ZrSnSe3 (R-3) by r2SCAN+rVV10 -> volume of the unit cell (hexagonal axes) 822.3 Å³, number of formula units Z 6
HfSnS₂Te₂ (No. 10) by rev-vdW-DF2 -> volume of the unit cell (Z = 1) 163.2 Å³, volume per atom 27.20 Å³
In2Ga3AlAsP5 (P1) by PET-MAD-S 1.6+D3(BJ) (machine-learned potential) -> volume of the unit cell (Z = 1) 264.8 Å³
AlBiO₃ (No. 12) by DFT (r2SCAN) -> volume of the unit cell 242.9 Å³, number of formula units Z 4, volume per atom 12.15 Å³
FeCo₇ (No. 187) by DFT (PBEsol) -> volume of the unit cell (Z = 1) 83.74 Å³
InGaAlAs₃ (No. 8) by mBEEF -> volume of the unit cell 295.9 Å³, number of formula units Z 2
TlLaZrS₆ (No. 47) by r2SCAN+rVV10 -> volume of the unit cell 436.0 Å³, number of atoms in the cell 18
CsMg3ZnBiAs2 (Pmm2) by DFT (r2SCAN) -> volume of the unit cell (Z = 1) 226.6 Å³
In₅Si₂ (No. 11) by DFT (r2SCAN) -> volume of the unit cell (Z = 10) 1767 Å³
Pd6Ga6Al2Cd (R-3) by DFT (PBEsol) -> volume of the unit cell (hexagonal axes, 45 atoms) 735.7 Å³, volume per atom 16.35 Å³
Ca₄Ga₃Al (No. 25) by DFT (r2SCAN) -> volume of the unit cell 209.6 Å³, number of formula units Z 1, volume per atom 26.20 Å³
NbCoGe (P4/nmm) by DFT (PBEsol) -> volume of the unit cell 83.46 Å³, number of atoms in the cell 6
CrNb₂O₆ (No. 15) by r2SCAN+U -> volume of the unit cell (36 atoms) 472.0 Å³, volume per atom 13.11 Å³
La₅Ru₃Zn₂ (No. 199) by DFT (r2SCAN) -> volume of the unit cell 957.6 Å³, number of atoms in the cell 40, volume per atom 23.94 Å³
Hf₂CoSb (No. 11) by DFT (r2SCAN) -> volume of the unit cell (Z = 2) 154.6 Å³, volume per atom 19.33 Å³
In₇Se₂S₇ (No. 12) by r2SCAN+rVV10 -> volume of the unit cell 729.0 Å³, number of atoms in the cell 32
PrYAl₄ (No. 216) by MACE-MPA-0 (machine-learned potential) -> volume of the unit cell 508.9 Å³, number of formula units Z 4
TiCd (No. 129) by DFT (PBE) -> volume of the unit cell 76.75 Å³, number of formula units Z 2, volume per atom 19.19 Å³
V5Al (Cmmm) by DFT (r2SCAN) -> volume of the unit cell 162.9 Å³, number of atoms in the cell 12
TlAgPtF₆ (No. 149) by DFT (r2SCAN) -> volume of the unit cell 165.6 Å³, number of formula units Z 1
Pt6SeS5Te6 (P31m) by r2SCAN+D3(BJ) -> volume of the unit cell 380.9 Å³, number of formula units Z 1
HgSiSb₂ (No. 160) by PET-OMAD-S (machine-learned potential) -> volume of the unit cell (hexagonal axes) 364.9 Å³, number of atoms in the cell 12
Be2CdZn2S5 (R3m) by r2SCAN+SOC -> volume of the unit cell (hexagonal axes) 555.2 Å³, number of atoms in the cell 30
rutile TiO2 (P42/mnm) by MACE-MPA-0+D3(BJ) (machine-learned potential) -> volume of the unit cell 62.86 Å³, number of formula units Z 2